Simulation summary

When Cu2BeSiS4 (space group No. 121) is calculated with DFT (r2SCAN) (remark: signs depend on the cell's orientation), the ions' part of the Pockels coefficient (r63) is -0.03 pm/V and the ions' part of the Pockels coefficient (r41) is -0.33 pm/V.